* TiFeH4 in Cmcm: DFT (r2SCAN) conventional cell volume (Z = 4) 155.5 Å³, volume per atom 6.480 Å³
* ZrV2Al2 in P4/mbm: DFT (r2SCAN) conventional cell volume (Z = 2) 161.3 Å³
* V4Mo2ZnSn in Pmmm: DFT (r2SCAN) conventional cell volume 120.0 Å³, number of formula units Z 1
* Sn2BiNbO6 in Amm2: DFT-PBEsol conventional cell volume (20 atoms) 327.4 Å³
* Ni8Zn8B in I4/mmm: DFT (r2SCAN) conventional cell volume (Z = 2) 391.0 Å³
* Ti2GeN in P63/mmc: hybrid DFT (HSE06) conventional cell volume 100.4 Å³, number of formula units Z 2, volume per atom 12.55 Å³
* Ba2CoMoO6 in Fm-3m: r2SCAN+U conventional cell volume (Z = 4) 532.4 Å³
* Ce7Ni3 in P63mc: DFT-PBE conventional cell volume 474.0 Å³, number of atoms in the cell 20
* Fe7Ge4 in Cmcm: DFT (r2SCAN) conventional cell volume 566.7 Å³, number of formula units Z 4
* KIr4B4 in P42/n: DFT-PBE conventional cell volume 235.8 Å³, number of atoms in the cell 18
* KPrTe2 in R-3m: DFT-PBE conventional cell volume (hexagonal axes, Z = 3) 464.6 Å³
* Sc9Ti4N14 in P-1: DFT (r2SCAN) conventional cell volume (Z = 1) 300.0 Å³
* paraelectric lead bismuth niobate: r2SCAN+rVV10 conventional cell volume (28 atoms) 374.4 Å³
* NaCl-type indium antimonide: PET-OMAD-S (machine-learned potential) conventional cell volume (8 atoms) 219.5 Å³
* LaCo2SiGe in I4mm: r2SCAN+rVV10 conventional cell volume 163.3 Å³, number of atoms in the cell 10
* K2PrSbS4 in C2: DFT (r2SCAN) conventional cell volume (Z = 2) 443.8 Å³
* GdY2Sc2ZrO8(O2)2 in Cm: DFT (r2SCAN) conventional cell volume (Z = 2) 430.6 Å³
* La4I9Br3 in P1: DFT-PBEsol conventional cell volume 577.8 Å³, number of atoms in the cell 16, volume per atom 36.11 Å³
* Sn3N4 (tin nitride) in I-43d: SevenNet-l3i5 (machine-learned potential) conventional cell volume 439.2 Å³, number of atoms in the cell 28
* Mg6Hg4Cd in Ibam: DFT (r2SCAN) conventional cell volume (Z = 4) 944.2 Å³
* CuCoO2 delafossite: r2SCAN+U conventional cell volume (hexagonal axes) 117.7 Å³, number of atoms in the cell 12, volume per atom 9.810 Å³
* NaCrSe2 in R-3m: DFT (r2SCAN) conventional cell volume (hexagonal axes) 247.7 Å³, number of formula units Z 3, volume per atom 20.64 Å³
* Ca3Al2Ge3O12 in I41/acd: DFT (r2SCAN) conventional cell volume 1776 Å³, number of atoms in the cell 160
* W2RuCu in P4/mmm: DFT (LDA) conventional cell volume (Z = 1) 55.00 Å³, volume per atom 13.75 Å³
* Ta4CSb2P in P-3m1: OFR2 conventional cell volume 136.9 Å³, number of atoms in the cell 8
* thortveitite-type indium germanate in C2/m: hybrid DFT (HSE06) conventional cell volume (Z = 2) 285.6 Å³
* BaPbO2 in P4/mmm: r2SCAN+rVV10 conventional cell volume 76.71 Å³, number of atoms in the cell 4
* NbMoS4 in Cm: PBE+D3(BJ) conventional cell volume 212.1 Å³, number of atoms in the cell 12
* Li3Rh6SiGe2 in Immm: DFT-PBEsol conventional cell volume 292.6 Å³, number of formula units Z 2
* Al3N2P in I-4m2: N12 conventional cell volume 152.0 Å³, number of formula units Z 2
* Cr4GaGeC2 in P-6m2: DFT (r2SCAN) conventional cell volume 95.12 Å³, number of atoms in the cell 8
* Sr2Pd6Ge in P-3m1: DFT (r2SCAN) conventional cell volume 171.2 Å³, number of formula units Z 1